PBEsol predicts that WAl [P-6m2] has a cell volume V (2 atoms) of 30.51 Å³.
HSE06 predicts that CsPdO6I [P312] has a cell volume V of 157.2 Å³, a number of atoms in the cell of 9 and a volume per atom of 17.46 Å³.
MACE-MPA-0 (machine-learned potential) predicts that MgZn₂O₃ [P-3m1, No. 164] has a cell volume V of 60.02 Å³ and a number of atoms in the cell of 6.
MACE-MPA-0 (machine-learned potential) gives Cu2Sb-type MnAlGe a cell volume V (Z = 2) of 88.23 Å³.
PBEsol predicts that BaSrPd₂Ga₂ [P-3m1, No. 164] has a cell volume V of 148.4 Å³ and a number of atoms in the cell of 6.
r²SCAN+U predicts that NbVO5 [Cc] has a cell volume V of 403.5 Å³ and a number of atoms in the cell of 28.
HSE06+D3 predicts that SiSe₂ [P2₁/c, No. 14] has a cell volume V of 332.6 Å³, a number of atoms in the cell of 12 and a volume per atom of 27.71 Å³.
r²SCAN predicts that Ti6C4As [P63/mmc] has a cell volume V (22 atoms) of 266.6 Å³.
r²SCAN gives Pt₂GeSi₂ [P2₁/m, No. 11] a cell volume V (Z = 2) of 171.0 Å³.
PET-OMat-S (machine-learned potential) gives MnPt₇ [Cmmm, No. 65] a cell volume V (16 atoms) of 246.0 Å³.
PBEsol gives Nb4CrSi3 [I4/mcm] a cell volume V of 473.3 Å³ and a number of atoms in the cell of 32.
PBEsol gives MgSc₂Pd₃ [P-3m1, No. 164] a cell volume V of 201.8 Å³ and a number of formula units Z of 2.
r²SCAN gives HoScOs [P-62m, No. 189] a cell volume V of 189.9 Å³ and a number of atoms in the cell of 9.
r²SCAN predicts that TiV₂C [Cmmm, No. 65] has a cell volume V of 98.80 Å³ and a number of formula units Z of 2.
r²SCAN gives Mg₂CrH₆ [Fm-3m, No. 225] a cell volume V (Z = 4) of 288.7 Å³.
LDA gives MgPbSe₂ [P3m1, No. 156] a cell volume V of 122.5 Å³ and a number of formula units Z of 1.
rSCAN predicts that cubic Laves phase LaAl2 [Fd-3m] has a cell volume V of 536.8 Å³ and a number of formula units Z of 8.
MACE-MPA-0 (machine-learned potential) gives WC-type VN a cell volume V of 17.51 Å³ and a number of formula units Z of 1.
r²SCAN+rVV10 gives CuBe2InTe4 [I-4] a cell volume V (Z = 2) of 413.3 Å³.
GFN1-xTB (tight binding) predicts that 2H-WS₂ (remark: doubtful: it relaxed to a cell whose proportions differ from the given one's by over 8%) has a cell volume V (6 atoms) of 102.5 Å³.
r²SCAN gives Ni₂Pt₇ [P-31m, No. 162] a cell volume V (9 atoms) of 131.0 Å³ and a volume per atom of 14.56 Å³.
HSE06 gives Ca₂Co₃Au [R-3m, No. 166] (remark: doubtful) a cell volume V (hexagonal axes, 18 atoms) of 334.0 Å³ and a volume per atom of 18.56 Å³.
r²SCAN predicts that Hg₃ZnSeTe₃ [R3m, No. 160] has a cell volume V (hexagonal axes) of 773.4 Å³, a number of atoms in the cell of 24 and a volume per atom of 32.22 Å³.
MACE-MPA-0+D3(BJ) (machine-learned potential) predicts that Ge2S3Se [P3m1] has a cell volume V of 241.8 Å³ and a number of formula units Z of 2.